With r²SCAN+rVV10, we obtain for caesium silver bismuth chloride double perovskite an enthalpy of formation of -1.6 eV per atom.
With r2SCAN, we obtain for V4WCr5 (P4/mmm) an enthalpy of formation of 0.0 eV per atom.
Calculations on Ag2ZnAl (Imm2) with r2SCAN yield an enthalpy of formation of 0.0 eV per atom.
With PET-OMat (a learned potential that was trained on PBE), at its own relaxed structure and not DFT's, we obtain for antimonselite (antimony(III) selenide) an enthalpy of formation of -0.3 eV per atom. Experiment gives Sb2Se3 (Pnma) a formation enthalpy of -127 kJ/mol (orthorhombic).
With r²SCAN+rVV10, we obtain for InTe (Fm-3m) an enthalpy of formation of -0.4 eV per atom. In the lab, InTe (I4/mcm) shows a formation enthalpy of -17.2 kcal/mol (298 K).
Calculations on cubic B3Ni10Ti (Fm-3m) with r2SCAN yield an enthalpy of formation of -0.3 eV per atom.
With LDA, we obtain for TiMoReSe6 (P3m1) (remark: doubtful: it includes the strain energy of another functional's geometry) an enthalpy of formation of -0.6 eV per atom.
With r²SCAN+rVV10, we obtain for monoclinic C9H18ClN (P2_1) an enthalpy of formation of -0.2 eV per atom.